Within r²SCAN+U, Mn2 O12 S3 (space group R-3) (absolute temperature 600 K) is found to have a polycrystalline lattice thermal conductivity (100 nm grain size) of 1.1 W/(m K) and a volumetric specific heat at constant volume of 2.76 MJ/(m³ K).